Task: estimate the r2SCAN+rVV10 result for PbAmI4 in C2/m.
Answer: energy above hull 7 meV/atom, cohesive energy 3.10 eV/atom, density 6.23 g/cm³ and formation energy with spin-orbit coupling -1.088 eV/atom

Task: estimate the r2SCAN+U result for CaBiFeO5 in P2_1/c.
Answer: energy above hull 91 meV/atom, density 5.21 g/cm³ and formation energy with spin-orbit coupling -1.728 eV/atom

Task: estimate the r2SCAN+rVV10 result for C4H6LiN3O6 in P-1.
Answer: energy above hull 149 meV/atom, cohesive energy 4.74 eV/atom and density 1.89 g/cm³

Task: estimate the r2SCAN result for YAgS2 in P-42_1m.
Answer: energy above hull 0.0 meV/atom, cohesive energy 4.79 eV/atom and density 4.94 g/cm³